## Sc4COS2 (P2/m, No. 10)
r²SCAN results
elastic constant (C11): 250 GPa
elastic constant (C12): 68.4 GPa
elastic constant (C13): 76.0 GPa
elastic constant (C22): 259 GPa
elastic constant (C23): 76.2 GPa
elastic constant (C33): 246 GPa

## ZrFeCo (Imma)
r²SCAN results
elastic constant (C44): 87.6 GPa
elastic constant (C55): 68.5 GPa
elastic constant (C66): 53.9 GPa

## Pd6Bi2P (Fm-3m, No. 225)
r²SCAN results
elastic constant (C11): 169 GPa
elastic constant (C12): 117 GPa
elastic constant (C44): 15.3 GPa

## CaCu5Ge2 (Immm, No. 71)
r²SCAN results
elastic constant (C11): 134 GPa
elastic constant (C12): 63.3 GPa
elastic constant (C13): 71.8 GPa
elastic constant (C22): 202 GPa
elastic constant (C23): 69.5 GPa
elastic constant (C33): 166 GPa

## RbGa3(SeO3)2F6 (P63mc, No. 186)
r²SCAN results
elastic constant (C11): 124 GPa
elastic constant (C12): 33.6 GPa
elastic constant (C13): 14.5 GPa
elastic constant (C33): 41.4 GPa
elastic constant (C44): 14.0 GPa

## Mg5NbIr6 (Immm, No. 71)
r²SCAN results
elastic constant (C11): 312 GPa
elastic constant (C12): 128 GPa
elastic constant (C13): 88.7 GPa
elastic constant (C22): 257 GPa
elastic constant (C23): 128 GPa
elastic constant (C33): 312 GPa

## Ag2W2O7 (P-1, No. 2)
r²SCAN results
elastic constant (C24): -2.5 GPa
elastic constant (C25): 4.2 GPa
elastic constant (C26): 18.0 GPa
elastic constant (C34): 18.5 GPa
elastic constant (C35): 21.7 GPa
elastic constant (C36): 15.6 GPa

## Ta2WMo2Si3 (Ibam, No. 72)
r²SCAN results
elastic constant (C44): 98.3 GPa
elastic constant (C55): 136 GPa
elastic constant (C66): 155 GPa